When the point defect Cl_Se in SrTeSe2 (Pm) (Wyck. 2c, x/a = 0.51, y/b = 0.25, z/c = 0.14) is calculated with DD-RSH-CAM, the (+1/0) charge transition level above the VBM is 0.97 eV and the (+1/0) charge transition level below the CBM is 0.00 eV.